{"formula": "P-3m1 Ba3MgNb2O9(10-12) on F-43m InP(100), fit 2", "xc": "r2SCAN+rVV10 with HSE06 band edges", "valence offset (film less substrate) [eV]": -3.05, "conduction offset (film less substrate) [eV]": -0.177}
{"formula": "InGaP₂(100) (P4̄m2) [zincblende (110)]/AgIn₅Se₈(001) (P4̄2m) heterojunction", "xc": "r2SCAN+rVV10 with HSE06 band edges", "valence offset (film less substrate) [eV]": 0.37, "conduction offset (film less substrate) [eV]": 0.97}
{"formula": "SrGd₂O₄(001) (Pnma)/Ca₂GeO₄(100) (Pnma) heterojunction", "xc": "r2SCAN+rVV10 with HSE06 band edges", "remark": "4f levels left out", "valence offset (film less substrate) [eV]": 0.94, "conduction offset (film less substrate) [eV]": 0.58}
{"formula": "NaO(101̄0) (P6̄2m)/MgO(100) (Fm3̄m) heterojunction", "xc": "r2SCAN+rVV10 with HSE06 band edges", "valence offset (film less substrate) [eV]": 0.656, "conduction offset (film less substrate) [eV]": -2.06}
{"formula": "Tl₂BeF₄(001) (Pnma)/Sb₂S₃(100) (Pnma) heterojunction", "xc": "r2SCAN+rVV10 with HSE06 band edges", "valence offset (film less substrate) [eV]": -1.26, "conduction offset (film less substrate) [eV]": 2.03}
{"formula": "NaBr(110) (Fm3̄m)/TiCoSb(110) (F4̄3m) heterojunction, coincidence cell 3", "xc": "r2SCAN+rVV10 with HSE06 band edges", "valence offset (film less substrate) [eV]": -3.86, "conduction offset (film less substrate) [eV]": 0.0751}
{"formula": "Ar(100) (Fm3̄m)/NaF(100) (Fm3̄m) heterojunction", "xc": "r2SCAN+rVV10 with HSE06 band edges", "valence offset (film less substrate) [eV]": -2.66, "conduction offset (film less substrate) [eV]": -1.08}
{"formula": "As₂Se₃(010) (P2₁/c)/Sr₂NBr(101̄4) (R3̄m) heterojunction", "xc": "r2SCAN+rVV10 with HSE06 band edges", "valence offset (film less substrate) [eV]": -0.753, "conduction offset (film less substrate) [eV]": -1.67}
{"formula": "CaCd₂As₂(0001) (P3̄m1)/PbSe(111) (Fm3̄m) heterojunction", "xc": "r2SCAN+rVV10 with HSE06 band edges", "valence offset (film less substrate) [eV]": 0.402, "conduction offset (film less substrate) [eV]": 0.997}
{"formula": "CuInSe₂(101) (I4̄2d)/ZnSnAs₂(101) (I4̄2d) heterojunction, coincidence cell 2", "xc": "r2SCAN+rVV10 with HSE06 band edges", "remark": "this method missed its lab check", "valence offset (film less substrate) [eV]": -0.43, "conduction offset (film less substrate) [eV]": -0.33}
{"formula": "Cmc21 HfGeTe4(010) on Ibam SiSe2(110)", "xc": "r2SCAN+rVV10 with HSE06 band edges", "valence offset (film less substrate) [eV]": 1.71, "conduction offset (film less substrate) [eV]": -0.29}
{"formula": "ZnF₂(110) (P4₂/mnm)/ScVO₄(100) (I4₁/amd) heterojunction", "xc": "r2SCAN+rVV10 with HSE06 band edges", "valence offset (film less substrate) [eV]": -1.07, "conduction offset (film less substrate) [eV]": 0.941}